Simulation summary

Task: estimate the r2SCAN+rVV10 with HSE06 band edges result for sulfur on the selenium site in Bi$_{4}$Se$_{3}$S$_{3}$ (Pmc2$_{1}$) (2a site at (0, 0.38, 0.54)) (remark: further charges may be stable).
Answer: transition level above valence band (+2/0) 0.38 eV and transition level below conduction band (+2/0) 1.30 eV

Q: What does r2SCAN with HSE06 band edges give for a magnesium substitutional on aluminum in Al$_{11}$O$_{15}$N (P1) (1a site at (0.53, 0.0, 0.48))?
A: The transition level above valence band (0/-1) is 1.81 eV and the transition level below conduction band (0/-1) is 4.14 eV.

Q: What does r2SCAN with HSE06 band edges give for Ni on Ca's site in SrCa2O3 (P-3m1)?
A: The transition level above valence band (+2/+1) is 0.67 eV, the transition level below conduction band (+2/+1) is 4.33 eV, the transition level above valence band (+1/0) is 1.02 eV, the transition level below conduction band (+1/0) is 3.98 eV, the transition level above valence band (0/-1) is 3.75 eV and the transition level below conduction band (0/-1) is 1.26 eV.

Q: What does HSE06 give for a nitrogen substitutional on sulfur in spinel AgIn$_{5}$S$_{8}$ (16e (0.38, 0.38, 0.38))?
A: The transition level above valence band (+3/+2) is 0.01 eV and the transition level below conduction band (+3/+2) is 0.94 eV.

Q: What does HSE06 give for Pb on Te's site in PbTeO3 (P41) (remark: further charges may be stable)?
A: The transition level above valence band (+2/0) is 0.64 eV, the transition level below conduction band (+2/0) is 3.18 eV, the transition level above valence band (0/-2) is 1.49 eV and the transition level below conduction band (0/-2) is 2.34 eV.

Q: What does HSE06 give for an aluminum substitutional on zinc in MgCd$_{2}$ZnTe$_{4}$ (I-4)?
A: The transition level above valence band (+1/0) is 2.12 eV and the transition level below conduction band (+1/0) is 0.02 eV.

Task: estimate the r2SCAN+rVV10 with HSE06 band edges result for an interstitial hydrogen atom in orthorhombic black elemental phosphorus.
Answer: transition level above valence band (+1/0) 0.28 eV and transition level below conduction band (+1/0) 0.13 eV

Task: estimate the DD-RSH-CAM result for a fluorine substitutional on oxygen in celestine (strontium sulphate) (4c (0.2, 0.25, 0.54)).
Answer: transition level above valence band (+1/-1) 5.45 eV and transition level below conduction band (+1/-1) 5.23 eV

Q: What does r2SCAN with HSE06 band edges give for a hydrogen substitutional on arsenic in gallium monoarsenide?
A: The transition level above valence band (+2/0) is 0.44 eV, the transition level below conduction band (+2/0) is 0.91 eV, the transition level above valence band (0/-2) is 0.99 eV and the transition level below conduction band (0/-2) is 0.36 eV.

Task: estimate the PBE0 result for Sc on Hf's site next to W on Hf's site in monoclinic HfO2 (P21/c).
Answer: transition level above valence band (+2/+1) 0.54 eV, transition level above valence band (+1/0) 3.41 eV, transition level above valence band (0/-1) 4.10 eV and transition level above valence band (-1/-2) 5.50 eV

Task: estimate the r2SCAN with HSE06 band edges result for Tm on Na's site in NaLi3SiO4 (I41/a) (remark: further charges may be stable; 4f levels left out).
Answer: transition level above valence band (+2/+1) 5.16 eV, transition level below conduction band (+2/+1) 1.32 eV, transition level above valence band (+1/0) 5.72 eV and transition level below conduction band (+1/0) 0.75 eV

Q: What does r2SCAN with HSE06 band edges give for a hafnium monovacancy in Er$_{2}$HfS$_{5}$ (Pnma) (remark: further charges may be stable; 4f levels left out)?
A: The transition level above valence band (+2/+1) is 0.68 eV, the transition level below conduction band (+2/+1) is 1.39 eV, the transition level above valence band (+1/0) is 0.69 eV, the transition level below conduction band (+1/0) is 1.39 eV, the transition level above valence band (0/-2) is 1.14 eV and the transition level below conduction band (0/-2) is 0.94 eV.

Q: What does HSE06 give for an oxygen monovacancy in Rb$_{2}$SbB$_{3}$O$_{8}$ (P2$_{1}$/c) (4e (0.05, 0.65, 0.71))?
A: The transition level above valence band (+2/+1) is 2.28 eV, the transition level below conduction band (+2/+1) is 3.39 eV, the transition level above valence band (+1/0) is 2.41 eV and the transition level below conduction band (+1/0) is 3.26 eV.

Q: What does r2SCAN give for Al on Ga's site next to N on O's site in beta-Ga2O3 (C2/m)?
A: The transition level above valence band (+1/0) is 0.58 eV and the transition level above valence band (0/-1) is 1.77 eV.

Task: estimate the r2SCAN with HSE06 band edges result for an iron substitutional on magnesium in Bi$_{6}$MgO$_{8}$(SO$_{4}$)$_{2}$ (C2).
Answer: transition level above valence band (+2/+1) 0.67 eV, transition level below conduction band (+2/+1) 3.63 eV, transition level above valence band (+1/0) 2.43 eV and transition level below conduction band (+1/0) 1.87 eV

Q: What does DD-RSH-CAM give for an interstitial arsenic atom in α-trisilicon tetranitride (remark: further charges may be stable)?
A: The transition level above valence band (0/-1) is 4.16 eV, the transition level below conduction band (0/-1) is 3.13 eV, the transition level above valence band (-1/-2) is 5.69 eV, the transition level below conduction band (-1/-2) is 1.61 eV, the transition level above valence band (-2/-3) is 5.85 eV and the transition level below conduction band (-2/-3) is 1.45 eV.

Task: estimate the HSE06 result for a magnesium monovacancy in Mg$_{2}$CdO$_{3}$ (P-3m1).
Answer: transition level above valence band (+2/-1) 0.79 eV, transition level below conduction band (+2/-1) 2.86 eV, transition level above valence band (-1/-2) 1.03 eV and transition level below conduction band (-1/-2) 2.62 eV

Task: estimate the HSE06 result for an aluminum substitutional on germanium in GeAs$_{2}$O$_{4}$ (P2$_{1}$/c).
Answer: transition level above valence band (+1/0) 2.37 eV and transition level below conduction band (+1/0) 1.61 eV

Q: What does HSE06 give for O vacancy in CaNb2O4 (Pbcm) (site 4d at 0.49 0.64 0.25)?
A: The transition level above valence band (0/-1) is 1.40 eV, the transition level below conduction band (0/-1) is 0.68 eV, the transition level above valence band (-1/-2) is 2.02 eV and the transition level below conduction band (-1/-2) is 0.05 eV.

Task: estimate the r2SCAN+rVV10 with HSE06 band edges result for Na on Ba's site in BaTe (P63/mmc) (remark: further charges may be stable).
Answer: transition level above valence band (0/-1) 0.20 eV and transition level below conduction band (0/-1) 1.81 eV

Q: What does DD-RSH-CAM give for a nitrogen substitutional on selenium in Ba$_{2}$YAlSe$_{5}$ (P-1) (site multiplicity 2, Wyckoff letter i, coordinates 0.21, 0.41, 0.93)?
A: The transition level above valence band (+1/-1) is 1.27 eV and the transition level below conduction band (+1/-1) is 1.77 eV.

Task: estimate the HSE06 result for yttrium on the rubidium site in Rb$_{2}$YScTe$_{4}$ (P2/m) (1e (0.5, 0.5, 0)).
Answer: transition level above valence band (+2/+1) 1.23 eV and transition level below conduction band (+2/+1) 0.54 eV

Task: estimate the HSE06 result for S on P's site in Sr3P14 (P21/c) (site 4e at 0.43 0.55 0.82).
Answer: transition level above valence band (+1/0) 1.67 eV, transition level below conduction band (+1/0) 0.87 eV, transition level above valence band (0/-1) 1.72 eV and transition level below conduction band (0/-1) 0.82 eV

Q: What does DD-RSH-CAM give for an interstitial lithium atom in gallium mononitride?
A: The transition level above valence band (+1/0) is 3.60 eV and the transition level below conduction band (+1/0) is 0.03 eV.